Computed values

crystal & space group & functional & result \\
\hline
As1 La8 S3 Te4 & R-3m, No. 166 & r²SCAN+rVV10 & interband ε2 (0.5 eV) 87; interband ε2 (0.75 eV) 27; interband ε2 (1 eV) 27; interband ε2 (1.25 eV) 11; interband ε2 (1.5 eV) 5.2; interband ε2 (2 eV) 2.4 \\
Hf1 Nb1 Zn2 & P4/mmm, No. 123 & DFT (r2SCAN) & interband ε2 (3 eV) 18; interband ε2 (5 eV) 7.6 \\
Au1 Pd4 Sc1 & Cmmm, No. 65 & DFT (r2SCAN) & interband ε2 (3 eV) 16; interband ε2 (5 eV) 6.5 \\
YNi3Cu2 & P6/mmm & DFT (r2SCAN) & interband ε2 (3 eV) 12; interband ε2 (5 eV) 5.6 \\
Ca1 Ge1 Zn1 & Pnma, No. 62 & DFT (r2SCAN) & interband ε2 (3 eV) 21; interband ε2 (5 eV) 5.6 \\
Ir1 Mg3 Pd2 Sn3 & P-62m, No. 189 & DFT (r2SCAN) & interband ε2 (3 eV) 14; interband ε2 (5 eV) 8.5 \\
Ru1 Sc1 Sn2 & I4/mmm, No. 139 & DFT (r2SCAN) & interband ε2 (0.5 eV) 79; interband ε2 (0.75 eV) 55; interband ε2 (1 eV) 39; interband ε2 (1.25 eV) 33; interband ε2 (1.5 eV) 31; interband ε2 (2 eV) 23 \\
As3 P1 S2 Sc6 & C2/m, No. 12 & DFT (r2SCAN) & interband ε2 (3 eV) 9.9; interband ε2 (5 eV) 8.3 \\